Computed values

SrTeF$_{6}$ in No. 33 / r2SCAN / magnetic moment per atom: 0.00 μ_B/atom
LaYGaAl in No. 38 / r2SCAN / magnetic moment per atom: 0.10 μ_B/atom
ordered Cs$_{0.5}$Na$_{0.5}$Tl$_{3}$Sr$_{6}$O$_{8}$ in No. 156 / r²SCAN+rVV10 / magnetic moment per atom: 0.00 μ_B/atom
ordered Hg$_{0.5}$Zn$_{0.5}$GeSb$_{2}$ in No. 82 / r²SCAN+rVV10 / magnetic moment per atom: 0.00 μ_B/atom
Hf2TiCrN4 in I-4m2, (100) surface, 10.9 Å film / r2SCAN (remark: doubtful) / magnetic moment per atom: 0.35 μ_B/atom
LiPtSe in F-43m / r²SCAN+rVV10 / magnetic moment per atom: 0.00 μ_B/atom
ordered Sr$_{0.5}$Ca$_{0.5}$GeO$_{3}$ in No. 26 / r2SCAN / magnetic moment per atom: 0.00 μ_B/atom
CeAuPb in No. 194 / r2SCAN / magnetic moment per atom: 0.00 μ_B/atom
FeRh$_{2}$Cd in No. 225 / r2SCAN / magnetic moment per atom: 1.14 μ_B/atom
ZrFe$_{6}$Ge$_{4}$Si$_{2}$ in No. 191 / PBEsol (remark: doubtful) / magnetic moment per atom: 0.00 μ_B/atom
InCrI$_{6}$ in No. 5 / r²SCAN+U+rVV10 / magnetic moment per atom: 0.00 μ_B/atom
Cs2PuO4 in I4/mmm / r2SCAN / magnetic moment per atom: 0.00 μ_B/atom
Mg$_{2}$Co$_{12}$P$_{7}$ in No. 174 / r2SCAN / magnetic moment per atom: 0.19 μ_B/atom
Li2SrSiS4 in I-42m / HSE06 / magnetic moment per atom: 0.00 μ_B/atom
GdZr$_{6}$VO$_{16}$ in No. 1 / r2SCAN (remark: the magnetic order is undecided) / magnetic moment per atom: 0.29 μ_B/atom
CuICl in No. 2 / r²SCAN+rVV10 / magnetic moment per atom: 0.00 μ_B/atom
Ni2Pt in P-1 / r2SCAN / magnetic moment per atom: 0.66 μ_B/atom
Ni$_{5}$CuIn$_{2}$ in No. 55 / r2SCAN / magnetic moment per atom: 0.09 μ_B/atom
LaMg2MnGaP4 in P3 / r²SCAN+rVV10 / magnetic moment per atom: 0.00 μ_B/atom
TlIn$_{2}$CrCl$_{6}$ in No. 14 / r²SCAN+U+rVV10 / magnetic moment per atom: 0.30 μ_B/atom
MgZrV$_{2}$O$_{6}$ in No. 1 / r²SCAN+U / magnetic moment per atom: 0.00 μ_B/atom
LiRuO$_{2}$ in No. 227 / SCAN / magnetic moment per atom: 0.25 μ_B/atom
Eu3InO in Pm-3m / r²SCAN+rVV10 (remark: the magnetic order is undecided) / magnetic moment per atom: 4.27 μ_B/atom
BaMnWO$_{6}$ in No. 149 / HSE06 / magnetic moment per atom: 0.33 μ_B/atom
RhCoNi$_{2}$Al$_{4}$ in No. 38 / r2SCAN / magnetic moment per atom: 0.13 μ_B/atom
HfNCl in R-3m / r²SCAN+D4 / magnetic moment per atom: 0.00 μ_B/atom
InZrSbO$_{6}$ in No. 14 / r²SCAN+rVV10 / magnetic moment per atom: 0.00 μ_B/atom
scheelite-type BaMoO$_{4}$ / r²SCAN+U / magnetic moment per atom: 0.00 μ_B/atom
Nb$_{3}$In in No. 10 / r2SCAN / magnetic moment per atom: 0.00 μ_B/atom
Fe$_{2}$Pd$_{8}$Ge in No. 12 / r2SCAN / magnetic moment per atom: 0.76 μ_B/atom
FrV(SO$_{4}$)$_{2}$ in No. 147 / r²SCAN+U / magnetic moment per atom: 0.17 μ_B/atom
Hf$_{2}$CoIn in No. 123, spin-polarized, FM / r2SCAN / magnetic moment per atom: 0.30 μ_B/atom